First-principles data

Calculations on Li2CuHgF8 in C2/m with r2SCAN yield an average partial charge on lithium by Bader partitioning of 0.93 e, an average partial charge on copper by Bader partitioning of 1.63 e, an average partial charge on mercury by Bader partitioning of 1.61 e and an average partial charge on fluorine by Bader partitioning of -0.64 e.
With r2SCAN, we obtain for Sr₂Ag₆Zn in P3̄m1 an average partial charge on strontium by Bader partitioning of 1.38 e, an average partial charge on silver by Bader partitioning of -0.44 e and an average partial charge on zinc by Bader partitioning of -0.11 e.